Simulation summary

Compound	Symmetry	Method	Result
Cu3Ga4NiY2	P-4m2, tetragonal	r²SCAN	superconducting gap Δ 0.10 meV; London penetration depth λ_L 46 nm; superconducting coherence length 840 nm; electronic specific heat coefficient γ including electron-phonon enhancement 17 mJ/(K² mol of formula units); total DOS at the Fermi level (both spins) 0.49 per eV per atom; plasma frequency 5.2 eV
BNTi2	Cmcm, orthorhombic	r²SCAN	superconducting gap Δ 0.050 meV; relative variation of the superconducting energy gap Δ 250 %; London penetration depth λ_L 61 nm; superconducting coherence length 1200 nm; electronic specific heat coefficient γ including electron-phonon enhancement 4.8 mJ/(K² mol of formula units); total DOS at the Fermi level (both spins) 0.37 per eV per atom
Sr2MgAu4Al3	P-4m2	PBEsol + spin-orbit coupling	superconducting gap Δ 0.17 meV; relative variation of the superconducting energy gap Δ 56 %; London penetration depth λ_L 58 nm; superconducting coherence length 390 nm; electronic specific heat coefficient γ including electron-phonon enhancement 21 mJ/(K² mol of formula units); total DOS at the Fermi level (both spins) 0.54 per eV per atom
HfN3Ti2	Immm, orthorhombic	r²SCAN	superconducting gap Δ 1.8 meV; relative variation of the superconducting energy gap Δ 45 %; London penetration depth λ_L 38 nm; superconducting coherence length 46 nm; electronic specific heat coefficient γ including electron-phonon enhancement 10 mJ/(K² mol of formula units); total DOS at the Fermi level (both spins) 0.40 per eV per atom
Y5SiS4	I4/m	r²SCAN	superconducting gap Δ 0.019 meV; London penetration depth λ_L 46 nm; superconducting coherence length 6500 nm; electronic specific heat coefficient γ including electron-phonon enhancement 11 mJ/(K² mol of formula units); total DOS at the Fermi level (both spins) 0.33 per eV per atom; plasma frequency 5.0 eV
Mo5As4	I4/m	r²SCAN	superconducting gap Δ 0.090 meV; London penetration depth λ_L 70 nm; superconducting coherence length 690 nm; electronic specific heat coefficient γ including electron-phonon enhancement 12 mJ/(K² mol of formula units); total DOS at the Fermi level (both spins) 0.41 per eV per atom; plasma frequency 3.4 eV